Computed values

formula	space group	case	method	remark	result
PdCuSn (001)	I4/mmm	slab thickness = 13.5 Å	r2SCAN meta-GGA	-	E_vac − E_F 4.63 eV
In3Se2S2 (010)	C2/m	slab thickness = 5.8 Å	r2SCAN meta-GGA	-	avg. NN distance r_NN 2.572 Å; slab thickness between the outermost nuclei 4.337 Å; shortest nearest-neighbor distance 2.463 Å
SrY2In2	P4/mbm	-	r2SCAN meta-GGA	-	principal EFG component V_zz at the In site -10.5 ×10²¹ V/m²; EFG asymmetry parameter η at the In site 0.75; In quadrupolar coupling magnitude 196 MHz; highest In NQR frequency 31.2 MHz
a-Al2O3–SiO2–MgO–TiO2 (32.5 mol% Al2O3, 38.4 mol% SiO2, 22.5 mol% MgO, 6.6 mol% TiO2)	-	-	HSE06 hybrid DFT	a learned potential made the glass	computed band gap including tail states 4.798 eV